Computed values

According to B3LYP, α-tellurium dioxide has a cell volume V of 196.4 Å³, a number of formula units Z of 4 and a volume per atom of 16.37 Å³.
At the r²SCAN level, cubic Rh₂HgO₄ (Fd3̄m) shows a unit cell volume of 697.1 Å³ and a number of formula units Z of 8.
According to LDA, cubic Pb₃SnSe₄ (Pm3̄m) has a volume of the conventional unit cell of 213.2 Å³, a number of formula units Z of 1 and a volume per atom of 26.65 Å³.
According to r²SCAN, orthorhombic Ga₄Cu₄Sr₃ (Immm) has a cell volume V (22 atoms) of 474.1 Å³.
At the PET-MAD-S 1.6 (machine-learned potential) level, Mg2Cd2ZnTe5 (Imm2) shows a unit cell volume (20 atoms) of 663.1 Å³.
At the EAM (force field) level, rhombohedral ruthenium metal (R3̄m) shows a unit cell volume (hexagonal axes) of 126.5 Å³ and a number of atoms in the cell of 9.
According to GGA-PBEsol, Cs3Au2Br (Immm) has a volume of the unit cell of 547.3 Å³ and a number of atoms in the cell of 12.
At the HSE06+D3 level, C22Cl14 (C2/m) (remark: doubtful: it relaxed to a cell whose proportions differ from the given one's by over 8%) shows a unit cell volume (Z = 2) of 1362 Å³.
According to r²SCAN, trigonal Al₂GaN₃ (P3m1) has a unit cell volume (6 atoms) of 64.49 Å³.
According to LDA, tetragonal Cu₃IrTi₄ (P4mm) has a cell volume V of 109.6 Å³, a number of formula units Z of 1 and a volume per atom of 13.70 Å³.
At the PET-OMAD-S (machine-learned potential) level, orthorhombic YInSc₃N₅ (Imm2) shows a unit cell volume (Z = 2) of 241.3 Å³.
According to BEEF-vdW, monoclinic MoVSiGe₃ (Cm) has a unit cell volume of 351.7 Å³, a number of atoms in the cell of 24 and a volume per atom of 14.65 Å³.
According to r2SCAN+rVV10, tetragonal AlY₂CaO₅Cl (P4/nmm) has a unit cell volume (Z = 2) of 267.2 Å³.
According to GGA-PBE, hcp Ta (P63/mmc) has a conventional cell volume of 37.50 Å³ and a number of atoms in the cell of 2.
At the PET-OMAD-S (machine-learned potential) level, B2 AlPd (Pm3̄m) shows a unit cell volume of 28.15 Å³ and a number of formula units Z of 1.
According to PET-OMat-S (machine-learned potential), orthorhombic Al₉MoNb₂ (Fmmm) has a cell volume (Z = 4) of 754.1 Å³.
At the PET-OMat-S (machine-learned potential) level, hexagonal PtCu₆Rh (P6̄m2) shows a cell volume (8 atoms) of 101.5 Å³.
According to PET-OMAD-S (machine-learned potential), cubic NbNa₃Se₄ (I4̄3m) has a volume of the conventional unit cell of 400.5 Å³, a number of formula units Z of 2 and a volume per atom of 25.03 Å³.
According to r²SCAN, BaSnO2 (P21/c) has a volume of the conventional unit cell of 316.8 Å³, a number of atoms in the cell of 16 and a volume per atom of 19.80 Å³.
According to r²SCAN, Lu4C3 (I-43d) has a volume of the unit cell of 437.9 Å³, a number of formula units Z of 4 and a volume per atom of 15.64 Å³.
According to r²SCAN, Er2MgGe2 (P4/mbm) has a unit cell volume of 215.8 Å³ and a number of formula units Z of 2.
According to r²SCAN, trigonal W₂TaHf (P3m1) has a conventional cell volume (12 atoms) of 220.3 Å³ and a volume per atom of 18.36 Å³.
According to HSEsol, LiSrP (P63/mmc) has a unit cell volume (Z = 2) of 129.2 Å³ and a volume per atom of 21.54 Å³.
At the SCAN level, Li3As (Fm-3m) shows a unit-cell volume of 223.7 Å³, a number of atoms in the cell of 16 and a volume per atom of 13.98 Å³.